First-principles data

cesium thallium neptunium telluride (CsTlNpTe3) (space group P21/m); r2SCAN+rVV10; largest local spin moment inside an integration sphere 3.60 μB